Simulation summary

Co₃Ni (Pm3̄m); r²SCAN; unit cell volume: 42.80 Å³; number of atoms in the cell: 4
orthorhombic palladium monosilicide; GGA-PBE; unit cell volume: 120.6 Å³; number of atoms in the cell: 8
SnSc₂Se₂Te₂ (P1); GGA-PBEsol; unit cell volume (Z = 2): 380.7 Å³
Ca₂SiSe₄ (Cmmm); SevenNet-l3i5 (machine-learned potential); unit cell volume: 385.3 Å³; number of formula units Z: 2; volume per atom: 27.52 Å³
LiNb₂O₅ (Cmmm); MACE-MPA-0 (machine-learned potential); unit cell volume (16 atoms): 205.1 Å³; volume per atom: 12.82 Å³
RhBi₄ (Im3̄m); r²SCAN; unit cell volume (Z = 2): 297.0 Å³
SrCdSbH (P3m1); r²SCAN; unit cell volume: 96.80 Å³; number of formula units Z: 1
Au3NbS3Se (R3m); M06-SX; unit cell volume (hexagonal axes): 632.8 Å³; number of formula units Z: 3
GaAl₃PSb₃ (R3m); r2SCAN+rVV10; unit cell volume (hexagonal axes): 645.0 Å³; number of formula units Z: 3
SrCaPt₄Sb₄ (P4mm); r²SCAN; unit cell volume: 230.8 Å³; number of atoms in the cell: 10; volume per atom: 23.08 Å³
Ag₂FeSnS₄ (I4̄2m); HSE; unit cell volume: 373.9 Å³; number of formula units Z: 2
Cu₂TiO₃ (Fd3̄m); HSE; unit cell volume (48 atoms): 612.5 Å³